First-principles data

Task: estimate the r2SCAN+rVV10 result for Ibam V6Si5(011) on P31c Si3N4(10-10) (remark: this method failed a lab check: work of separation).
Answer: ideal work of separation 2.55 J/m²

Q: What does r2SCAN+rVV10 give for a film of indium(001) [I4/mmm] on molybdenum disilicide (110) [I4/mmm], coincidence cell 4?
A: The ideal work of separation is 1.68 J/m², the minimum distance across the interface d_min is 2.74 Å and the CPD is -0.0806 eV.

Task: estimate the r2SCAN+rVV10 result for a film of titanium aluminide (001) [P4/mmm] on YRh₂(100) [Fd3̄m], coincidence cell 2.
Answer: ideal work of separation 4.55 J/m², minimum distance across the interface d_min 2.33 Å and CPD 0.154 eV

Q: What does r2SCAN+rVV10 give for strontium(111) on top of zirconium nitride (110)?
A: The ideal work of separation is 2.19 J/m², the equilibrium wetting angle θeq is 0 degrees and the interfacial spacing d is 2.03 Å.

Task: estimate the r2SCAN+rVV10 result for a film of barium disilicate (100) [Pnma] on alumina(011̄2) [R3̄c].
Answer: ideal work of separation 0.859 J/m², minimum distance across the interface d_min 1.88 Å and interface dipole potential step ΔV -3.21 eV

Q: What does r2SCAN+rVV10 give for a film of niobium-tin(110) [Pm3̄n] on iron diarsenide (010) [Pnnm] (remark: this method failed a lab check: work of separation)?
A: The ideal work of separation is 4.23 J/m².

Q: What does r2SCAN+rVV10 give for a film of LaMg₂(111) [Fd3̄m] on magnesium metavanadate (201) [C2/m] (remark: this method failed a lab check: work of separation)?
A: The ideal work of separation is 3.65 J/m².

Q: What does r2SCAN+rVV10 give for R-3m CuRhO2(01-12) on P42/mnm SnO2(101), fit 2?
A: The ideal work of separation is 1.68 J/m², the minimum distance across the interface d_min is 1.97 Å and the interface dipole potential step ΔV is -1.20 eV.

Task: estimate the r2SCAN+rVV10 result for a film of barium stannate (100) [Pm3̄m] on Sr₄As₂O(001) [I4/mmm].
Answer: ideal work of separation 2.21 J/m², minimum distance across the interface d_min 2.48 Å and interface dipole potential step ΔV 0.429 eV

Task: estimate the r2SCAN+rVV10 result for a film of lithium(100) [Im3̄m] on YNi₂(100) [Fd3̄m].
Answer: ideal work of separation 1.79 J/m², minimum distance across the interface d_min 2.58 Å and CPD -1.01 eV

Q: What does r2SCAN+rVV10 give for a film of SiGe(110) [F4̄3m] on zinc tin phosphide (110) [I4̄2d]?
A: The work of separation W_sep is 2.43 J/m² and the closest atomic contact across the interface is 2.27 Å.

Task: estimate the r2SCAN+rVV10 result for CuZn(110) on top of β-gallia-structured gallium oxide (100) (remark: this method failed a lab check: a work of adhesion's change between two substrates).
Answer: ideal work of separation 0.68 J/m², effective work of adhesion min(W_sep, 2γ_metal) 0.68 J/m² and equilibrium wetting angle θeq 126 degrees

Task: estimate the r2SCAN+rVV10 result for a film of barium chloride (001) [Pnma] on molybdenum ditelluride (0001) [P6₃/mmc].
Answer: ideal work of separation 0.284 J/m², minimum distance across the interface d_min 3.54 Å and interface dipole potential step ΔV 0.116 eV

Task: estimate the r2SCAN+rVV10 result for a film of indium monoselenide (0001) [R3m] on CaZn₂P₂(0001) [P3̄m1].
Answer: ideal work of separation 0.449 J/m², minimum distance across the interface d_min 2.77 Å and interface dipole potential step ΔV -0.579 eV

Task: estimate the r2SCAN+rVV10 result for P41212 Ti5Si4(001) on P6/mmm ZrB2(11-20).
Answer: ideal work of separation 3.87 J/m², minimum distance across the interface d_min 2.00 Å and CPD -0.52 eV

Q: What does r2SCAN+rVV10 give for Pmmn TaNi3(001) on I41md TaAs(101)?
A: The ideal work of separation is 3.67 J/m², the minimum distance across the interface d_min is 2.17 Å and the CPD is 0.244 eV.

Task: estimate the r2SCAN+rVV10 result for C2/m Gd3BiO3(20-1) on Fd-3m Ge(111), fit 2.
Answer: ideal work of separation 2.10 J/m², minimum distance across the interface d_min 2.63 Å and interface dipole potential step ΔV -0.674 eV

Task: estimate the r2SCAN+rVV10 result for Zn(0001) on Ta-ended Ta2N(0001) (ε-Fe2N structure).
Answer: ideal work of separation 3.30 J/m², effective work of adhesion min(W_sep, 2γ_metal) 1.15 J/m², equilibrium wetting angle θeq 0 degrees and interfacial spacing d 1.97 Å

Q: What does r2SCAN+rVV10 give for Pcca BiGaO3(100) on Ibam Ba2ZnSb2(010)?
A: The ideal work of separation is 1.22 J/m², the minimum distance across the interface d_min is 2.51 Å and the interface dipole potential step ΔV is 0.751 eV.

Task: estimate the r2SCAN+rVV10 result for a film of indium(001) [I4/mmm] on tin dioxide (110) [P4₂/mnm] (remark: this method failed a lab check: work of separation).
Answer: ideal work of separation 1.28 J/m²

Task: estimate the r2SCAN+rVV10 result for P-3m1 SrZn2P2(0001) on R-3m KPrS2(0001).
Answer: ideal work of separation 0.350 J/m², minimum distance across the interface d_min 3.29 Å and interface dipole potential step ΔV 1.83 eV

Task: estimate the r2SCAN+rVV10 result for Fm-3m Rb2Se(111) on Fm-3m LiF(100).
Answer: ideal work of separation 0.191 J/m², minimum distance across the interface d_min 2.90 Å and interface dipole potential step ΔV -0.450 eV

Task: estimate the r2SCAN+rVV10 result for a film of tantalum diarsenide (201̄) [C2/m] on indium monoselenide (0001) [P6̄m2], coincidence cell 2 (remark: this method failed a lab check: work of separation).
Answer: ideal work of separation 0.296 J/m²

Task: estimate the r2SCAN+rVV10 result for CuPd(110) on top of Si-terminated lanthanum oxyorthosilicate (010) (remark: this method failed a lab check: a work of adhesion's change between two substrates).
Answer: ideal work of separation 1.00 J/m², effective work of adhesion min(W_sep, 2γ_metal) 1.00 J/m² and equilibrium wetting angle θeq 119 degrees